| formula | space group | case | theory | surface energy σ [J/m2] |
|---|---|---|---|---|
| nickel ruthenium silicide Ni3RuSi4 | #6 | (0 1 0) face, nonmagnetic calculation | r²SCAN | 1.97 |
| cesium vanadium chloride Cs2VCl6 | #225 | (1 1 1) face | r²SCAN | 0.09 |
| niobium oxide Nb2O3 | #148 | (10-11) face, thickness t = 12.5 Å | r²SCAN+D3(BJ)-ATM | 1.07 |
| CaRh3Ge7 | R-3c | (02-21) surface | r²SCAN+rVV10 | 1.41 |
| gadolinium hafnium oxide Gd4Hf3O12 | #2 | (0 1 -2) face, terminated by 2 O over O | r²SCAN | 0.95 |
| (21-30) Sr4OCl6 surface | #186 | terminated by Cl over Cl (out of SrOCl), Cl, half a plane of Sr, Sr, 2 Cl, half a plane of Sr, SrO (out of SrOCl) and Cl | r²SCAN+rVV10 | 0.40 |
| Ca3Zn8 intermetallic | #71 | (1 0 0) face, terminated by Ca3Zn8 over Ca3Zn8 | r²SCAN | 0.86 |
| MnFe2Co2 intermetallic | #69 | (0 0 1) face, thickness t = 9.9 Å | r²SCAN | 2.35 |